First-principles data

## cubic rhodium platinum boride (Rh₂Pt₆B) (space group Fm3̄m)
r2SCAN results
total spin moment: 2.58 μB per formula unit